Q: What does r²SCAN give for Sc6PtAg5 (Immm)?
A: The stiffness coefficient c11 is 149 GPa, the stiffness coefficient c12 is 80.5 GPa, the stiffness coefficient c13 is 63.3 GPa, the stiffness coefficient c22 is 126 GPa, the stiffness coefficient c23 is 82.5 GPa and the stiffness coefficient c33 is 147 GPa.

Task: estimate the r²SCAN result for Ba3SrRe2N6 (P-3m1).
Answer: ΔE_f -0.95 eV atom⁻¹

Task: estimate the PBEsol result for CsCo2Se2 (I4/mmm).
Answer: volume per atom 21.0 Å3/atom

Q: What does r²SCAN+rVV10 give for Na3Eu3Bi2Sb (P-62m)?
A: The Eu quadrupolar coupling constant C_Q (absolute value) is 186 MHz, the max. NQR freq. (Eu) is 55.6 MHz, the main component V_zz of the EFG tensor at Bi is -2.78 ×10²¹ V/m², the Bi quadrupolar asymmetry parameter η_Q is 0.00, the Bi quadrupolar coupling constant C_Q (absolute value) is 28.3 MHz and the max. NQR freq. (Bi) is 4.72 MHz.

Q: What does r²SCAN give for Y15HfO24 (C2)?
A: The μ_0M_s is 0.020 T and the P(E_F) is 100 %.

Task: estimate the r²SCAN + spin-orbit coupling result for Sr2MnWO6 (C2/m).
Answer: E_MAE 0.011 meV per magnetic atom

Task: estimate the HSE06 + spin-orbit coupling result for holes in tungsten diselenide (P-6m2).
Answer: thermoelectric power at 600 K and a carrier density of 1e+18 cm⁻³ 608 μV/K, thermoelectric power at 600 K and a carrier density of 1e+19 cm⁻³ 410 μV/K, thermoelectric power at 600 K and a carrier density of 1e+20 cm⁻³ 217 μV/K and thermoelectric power at 600 K and a carrier density of 1e+21 cm⁻³ 64 μV/K

Q: What does r²SCAN+rVV10 give for bismuth oxyiodate (Pca21)?
A: The energy above hull (E_hull) is 0.0 meV atom⁻¹, the E_coh per atom is 3.43 eV atom⁻¹, the calculated density is 7.52 g/cm³ and the heat of formation with spin-orbit effects included is -0.768 eV atom⁻¹.

Q: What does HSE06 with r²SCAN's spin-orbit shift give for the BiBrTe/GeH vdW heterojunction?
A: The calculated band gap of GeH is 1.95 eV.

Q: What does r²SCAN+U give for Ba2MnSi2O7 (C2/c)?
A: The energy above hull (E_hull) is 7 meV atom⁻¹ and the calculated density is 4.50 g/cm³.

Q: What does r²SCAN give for In2S3 (R-3)?
A: The rms displacement of In along c at 298 K is 0.114 Å, the u_rms,⊥c(In, 298 K) is 0.098 Å, the rms displacement of S along c at 298 K is 0.108 Å and the u_rms,⊥c(S, 298 K) is 0.095 Å.

Q: What does r²SCAN give for Sr4PdO6 (R-3c) (temp. 600 K)?
A: The median mean free path of heat carriers is 9.1 nm, the thermal-conductivity-weighted median phonon group velocity is 2.8 km/s and the median lifetime of heat-carrying phonons is 2.8 ps.

Q: What does r²SCAN+rVV10 with HSE06 band edges give for Sr on Ag's site in K2AgAs3Se6 (P21/c) (remark: further charges may be stable)?
A: The photoluminescence linewidth at 300 K for recombination of a valence-band hole with the defect in charge state -1 is 0.31 eV.

Task: estimate the r²SCAN result for RbCr5S8 (C2/m).
Answer: Rb phonon band center 66 cm-1, Cr phonon band center 230 cm-1 and S phonon band center 266 cm-1

Q: What does HSE06 give for the Ge_Al–Sc_Al center in wurtzite aluminum nitride (remark: some electrons of Ge_Al–Sc_Al(-2) may be the host's own; shallow levels aren't counted)?
A: The most negative stable charge state is -2 e.

Task: estimate the PBEsol result for BaSr2CaSe4 (Cmmm) (-0.75% biaxial strain parallel to (010)).
Answer: lowest zone-center optical phonon frequency (negative if imaginary) 62.54 cm-1, average high-frequency dielectric constant 5.627 and long-wavelength refractive index n_∞ averaged over polarisation directions 2.372